Computed values

Crystal; System; Theory; Remark; Stable charge state for all Fermi levels in the gap [e]
zinc-blende GaAs; Sn on the Ga site (Sn(Ga)); HSE06; shallow levels aren't counted; 1